Formula; Symmetry; Functional; Result
GeSiTa; I4mm; DFT (PBEsol); cell volume (6 atoms) 90.67 Å³
chalcopyrite AgGaS2; I-42d; PET-OMat-S (machine-learned potential); unit cell volume (16 atoms) 353.8 Å³
N5Ti3V2; Immm; GFN1-xTB (tight binding); unit cell volume (Z = 2) 166.8 Å³
scheelite CaO4W; -; r2SCAN meta-GGA; unit cell volume (Z = 4) 311.8 Å³
CdZn4S4Se; R3m; DFT-LDA; "unit cell volume (hexagonal axes) 608.0 Å³; number of formula units Z 3"
C4H9PO4Te; Pc; rVV10; "volume of the conventional unit cell 452.2 Å³; number of atoms in the cell 38; volume per atom 11.90 Å³"
As2Cd; Pna2_1; MACE-MPA-0 (machine-learned potential); cell volume (Z = 4) 339.5 Å³
Ga2HgS4; Fd-3m; r2SCAN meta-GGA; conventional cell volume (Z = 8) 1137 Å³